beta-BaCu2S2 | r2SCAN meta-GGA | unit cell volume 191.0 Å³ | number of atoms in the cell 10 | volume per atom 19.10 Å³
ZrCuSi2 (P4/nmm, #129) | MACE-MPA-0 (machine-learned potential) | cell volume V 124.3 Å³ | number of atoms in the cell 8 | volume per atom 15.53 Å³
ZnCo2S4 (Fd-3m) | r2SCAN meta-GGA | cell volume V (Z = 8) 879.8 Å³
InGa2P3 (I-4m2, #119) | DFT-LDA | unit-cell volume (Z = 2) 258.0 Å³ | volume per atom 21.50 Å³
chalcopyrite AgGaS2 (I-42d) | GGA-PBEsol | volume of the conventional unit cell 334.8 Å³ | number of formula units Z 4
calcium polonide (CaPo) (P63/mmc, #194) | HSE06 hybrid DFT | unit-cell volume (4 atoms) 172.1 Å³ | volume per atom 43.03 Å³
double perovskite NaLa2TaO6 | HSE06 hybrid DFT | unit cell volume 278.2 Å³ | number of formula units Z 2 | volume per atom 13.91 Å³
NiAg (R-3m, #166) | GGA-PBE | unit cell volume (hexagonal axes, 6 atoms) 85.97 Å³
tantalum diselenide (TaSe2) (P63/mmc, #194) | r2SCAN+SOC | unit cell volume (6 atoms) 153.9 Å³
ordered In0.25Ga0.25Al0.5P (P-42m, #111) | MS0 | cell volume (8 atoms) 173.6 Å³
K2PdBr4 (I4/mmm) | r2SCAN meta-GGA | conventional cell volume (Z = 2) 477.6 Å³ | volume per atom 34.12 Å³
InGaAl4N6 (Cm, #8) | GGA-PBEsol | volume of the unit cell (Z = 2) 273.0 Å³ | volume per atom 11.37 Å³
Hf6ON2 (P-31m, #162) | r2SCAN meta-GGA | volume of the unit cell 138.8 Å³ | number of atoms in the cell 9
β-iron monoboride | MS2 | unit cell volume (8 atoms) 63.36 Å³
CeFe2Al3 (P6/mmm) | r2SCAN meta-GGA (remark: not the ground state; doubtful) | volume of the conventional unit cell 101.5 Å³ | number of atoms in the cell 6 | volume per atom 16.91 Å³
CuH (P63mc) | RPBE | conventional cell volume (4 atoms) 33.56 Å³
Ta2Mo4C3 (Cm) | r2SCAN meta-GGA | volume of the unit cell 233.1 Å³ | number of atoms in the cell 18
Fe2SnPb3 (Fmm2) | SevenNet-l3i5 (machine-learned potential) | volume of the conventional unit cell (Z = 4) 517.6 Å³
Na2PtC2 (P-3m1, #164) | SevenNet-0 (machine-learned potential) | cell volume (Z = 1) 94.15 Å³ | volume per atom 18.83 Å³
ordered Hf0.5Zr0.5AsS (Imm2, #44) | r2SCAN meta-GGA | unit cell volume 229.6 Å³ | number of atoms in the cell 12
HfAl2 (P6/mmm, #191) | BLYP | unit cell volume (3 atoms) 55.52 Å³
NiIrZnAl (R-3m, #166) | r2SCAN meta-GGA | cell volume (hexagonal axes) 305.0 Å³ | number of atoms in the cell 24
YW15C16 (Fmm2, #42) | r2SCAN meta-GGA | volume of the conventional unit cell (Z = 4) 1368 Å³
Cd2InPO2 (I4/mmm, #139) | GGA-PBEsol | cell volume 206.8 Å³ | number of formula units Z 2